Positive charge carriers (holes) in antiperovskite Sr3SbN (space group Pm-3m, no. 221) was studied in r2SCAN+SOC (remark: The undoped crystal's own electrons and holes change the coefficient by 10 μV/K or more up to 10¹⁸ per cm³ at 600 K and up to 10¹⁹ at 900 K, and the second set's often at heavier doping and lower temperature too. Those values, of which some even have their sign reversed, hang on the gap, and on giving electrons and holes the same relaxation time. r2SCAN usually makes a gap too narrow. HSE06 gives these bands a gap of 0.86 eV), where its thermoelectric power (TEP) at 600 K with doping of 1e+18 per cubic centimetre equals 436 μV/K, its thermoelectric power (TEP) at 600 K with doping of 1e+19 per cubic centimetre equals 345 μV/K, its thermoelectric power (TEP) at 600 K with doping of 1e+20 per cubic centimetre equals 179 μV/K and its thermoelectric power (TEP) at 600 K with doping of 1e+21 per cubic centimetre equals 76 μV/K.

Within HSE06+SOC, mobile electrons in Sr2Mg(BO3)2 (space group R-3m, no. 166) is found to have a thermoelectric power (TEP) at 600 K with doping of 1e+18 per cubic centimetre of -499 μV/K, a thermoelectric power (TEP) at 600 K with doping of 1e+19 per cubic centimetre of -304 μV/K and a thermoelectric power (TEP) at 600 K with doping of 1e+20 per cubic centimetre of -129 μV/K.

Within HSE06+SOC, electrons in SrHfO3 (space group Imma) is found to have a thermoelectric power (TEP) at 600 K with doping of 1e+18 per cubic centimetre of -541 μV/K, a thermoelectric power (TEP) at 600 K with doping of 1e+19 per cubic centimetre of -344 μV/K, a thermoelectric power (TEP) at 600 K with doping of 1e+20 per cubic centimetre of -166 μV/K and a thermoelectric power (TEP) at 600 K with doping of 1e+21 per cubic centimetre of -76 μV/K.

Within HSE06+SOC, mobile electrons in Ba2TiSi2O8 (space group P4bm, no. 100) is found to have a thermoelectric power (TEP) at 600 K with doping of 1e+18 per cubic centimetre of -738 μV/K, a thermoelectric power (TEP) at 600 K with doping of 1e+19 per cubic centimetre of -540 μV/K, a thermoelectric power (TEP) at 600 K with doping of 1e+20 per cubic centimetre of -341 μV/K and a thermoelectric power (TEP) at 600 K with doping of 1e+21 per cubic centimetre of -139 μV/K.

Mobile electrons in ZrGe2O6 (space group C2/c, no. 15) was studied in r2SCAN+SOC, where its thermoelectric power (TEP) at 600 K with doping of 1e+18 per cubic centimetre equals -623 μV/K, its thermoelectric power (TEP) at 600 K with doping of 1e+19 per cubic centimetre equals -426 μV/K, its thermoelectric power (TEP) at 600 K with doping of 1e+20 per cubic centimetre equals -236 μV/K and its thermoelectric power (TEP) at 600 K with doping of 1e+21 per cubic centimetre equals -77 μV/K.

Within r2SCAN+SOC, electrons in Sb2S3 (space group P-1) is found to have a thermoelectric power (TEP) at 600 K with doping of 1e+18 per cubic centimetre of -573 μV/K, a thermoelectric power (TEP) at 600 K with doping of 1e+19 per cubic centimetre of -376 μV/K, a thermoelectric power (TEP) at 600 K with doping of 1e+20 per cubic centimetre of -193 μV/K and a thermoelectric power (TEP) at 600 K with doping of 1e+21 per cubic centimetre of -65 μV/K.

Within HSE06+SOC, mobile electrons in SrCa5S6 (space group C2/m, no. 12) is found to have a thermoelectric power (TEP) at 600 K with doping of 1e+18 per cubic centimetre of -586 μV/K, a thermoelectric power (TEP) at 600 K with doping of 1e+19 per cubic centimetre of -389 μV/K, a thermoelectric power (TEP) at 600 K with doping of 1e+20 per cubic centimetre of -200 μV/K and a thermoelectric power (TEP) at 600 K with doping of 1e+21 per cubic centimetre of -55 μV/K.

Electrons in HfZr2Pd4As4 (space group Pm) was studied in r2SCAN+SOC (remark: The undoped crystal's own electrons and holes change the coefficient by 10 μV/K or more up to 10²¹ per cm³ at 300 K, up to 10²¹ at 600 K and up to 10²¹ at 900 K, and the second set's often at heavier doping and lower temperature too. Those values, of which some even have their sign reversed, hang on the overlap, and on giving electrons and holes the same relaxation time. r2SCAN can close a real gap. HSE06 gives these bands no gap), where its thermoelectric power (TEP) at 600 K with doping of 1e+18 per cubic centimetre equals 2 μV/K, its thermoelectric power (TEP) at 600 K with doping of 1e+19 per cubic centimetre equals 1 μV/K, its thermoelectric power (TEP) at 600 K with doping of 1e+20 per cubic centimetre equals -5 μV/K and its thermoelectric power (TEP) at 600 K with doping of 1e+21 per cubic centimetre equals -33 μV/K.

Within HSE06+SOC, mobile electrons in Al4SiO8 (space group C2/m, no. 12) is found to have a thermoelectric power (TEP) at 600 K with doping of 1e+18 per cubic centimetre of -469 μV/K, a thermoelectric power (TEP) at 600 K with doping of 1e+19 per cubic centimetre of -274 μV/K and a thermoelectric power (TEP) at 600 K with doping of 1e+20 per cubic centimetre of -107 μV/K.

Within HSE06+SOC, positive charge carriers (holes) in C4H14O6P2Sn (space group P21/c, no. 14) (remark: The holes are so heavy that they may hop rather than move in bands, which the calculation assumes) is found to have a thermoelectric power (TEP) at 600 K with doping of 1e+18 per cubic centimetre of 757 μV/K, a thermoelectric power (TEP) at 600 K with doping of 1e+19 per cubic centimetre of 559 μV/K, a thermoelectric power (TEP) at 600 K with doping of 1e+20 per cubic centimetre of 360 μV/K and a thermoelectric power (TEP) at 600 K with doping of 1e+21 per cubic centimetre of 157 μV/K.

Electrons in Y3SbO7 (space group Cmcm) was studied in r2SCAN+SOC, where its thermoelectric power (TEP) at 600 K with doping of 1e+18 per cubic centimetre equals -515 μV/K, its thermoelectric power (TEP) at 600 K with doping of 1e+19 per cubic centimetre equals -319 μV/K, its thermoelectric power (TEP) at 600 K with doping of 1e+20 per cubic centimetre equals -142 μV/K and its thermoelectric power (TEP) at 600 K with doping of 1e+21 per cubic centimetre equals -40 μV/K.

Holes in ZnWO4 (space group P2/c) was studied in HSE06+SOC, where its thermoelectric power (TEP) at 600 K with doping of 1e+18 per cubic centimetre equals 812 μV/K, its thermoelectric power (TEP) at 600 K with doping of 1e+19 per cubic centimetre equals 614 μV/K, its thermoelectric power (TEP) at 600 K with doping of 1e+20 per cubic centimetre equals 416 μV/K and its thermoelectric power (TEP) at 600 K with doping of 1e+21 per cubic centimetre equals 219 μV/K.

Within r2SCAN+SOC, mobile electrons in LT-magnesium nickel hydride is found to have a thermoelectric power (TEP) at 600 K with doping of 1e+18 per cubic centimetre of -648 μV/K, a thermoelectric power (TEP) at 600 K with doping of 1e+19 per cubic centimetre of -450 μV/K, a thermoelectric power (TEP) at 600 K with doping of 1e+20 per cubic centimetre of -256 μV/K and a thermoelectric power (TEP) at 600 K with doping of 1e+21 per cubic centimetre of -104 μV/K.

Mobile electrons in HgGeS (space group Pmmn, no. 59) was studied in r2SCAN+SOC (remark: The undoped crystal's own electrons and holes change the coefficient by 10 μV/K or more up to 10²⁰ per cm³ at 300 K, up to 10²⁰ at 600 K and up to 10²⁰ at 900 K, and the second set's often at heavier doping and lower temperature too. Those values hang on the overlap, and on giving electrons and holes the same relaxation time. r2SCAN can close a real gap. HSE06 gives these bands no gap), where its thermoelectric power (TEP) at 600 K with doping of 1e+18 per cubic centimetre equals -14 μV/K, its thermoelectric power (TEP) at 600 K with doping of 1e+19 per cubic centimetre equals -16 μV/K, its thermoelectric power (TEP) at 600 K with doping of 1e+20 per cubic centimetre equals -29 μV/K and its thermoelectric power (TEP) at 600 K with doping of 1e+21 per cubic centimetre equals -64 μV/K.

Within r2SCAN+SOC, mobile electrons in CaAg2Te2 (space group P-3m1, no. 164) is found to have a thermoelectric power (TEP) at 600 K with doping of 1e+18 per cubic centimetre of -354 μV/K, a thermoelectric power (TEP) at 600 K with doping of 1e+19 per cubic centimetre of -172 μV/K and a thermoelectric power (TEP) at 600 K with doping of 1e+20 per cubic centimetre of -60 μV/K.

Within HSE06+SOC, mobile electrons in Ta9VO25 (space group I-4, no. 82) is found to have a thermoelectric power (TEP) at 600 K with doping of 1e+18 per cubic centimetre of -648 μV/K, a thermoelectric power (TEP) at 600 K with doping of 1e+19 per cubic centimetre of -450 μV/K, a thermoelectric power (TEP) at 600 K with doping of 1e+20 per cubic centimetre of -250 μV/K and a thermoelectric power (TEP) at 600 K with doping of 1e+21 per cubic centimetre of -67 μV/K.